Computed values

compound & space group & functional & result \\
\hline
monoclinic Zr$_2$NbAl$_9$ & #12 & MACE-MPA-0 (machine-learned potential) & unit cell volume (Z = 2) 396.9 Å³ \\
trigonal SnSeTe & #156 & PBE+D3(BJ) & volume of the unit cell 330.0 Å³; number of atoms in the cell 12 \\
monoclinic BaSrBiSbO$_6$ & #8 & DFT-PBEsol & cell volume V 302.5 Å³; number of formula units Z 2 \\
orthorhombic TaV$_3$O$_8$ & #47 & PET-OMat-S (machine-learned potential) & unit cell volume 131.1 Å³; number of atoms in the cell 12; volume per atom 10.92 Å³ \\